First-principles data

We ran MACE-MPA-0+D3(BJ) (machine-learned potential) on γ-SeO$_{2}$ and found that its unit cell volume (24 atoms) is 346.0 Å³.
We ran MACE-MPA-0 (machine-learned potential) on tetragonal TaRhCoAl (P4mm) and found that its cell volume V is 55.59 Å³, its number of atoms in the cell is 4 and its volume per atom is 13.90 Å³.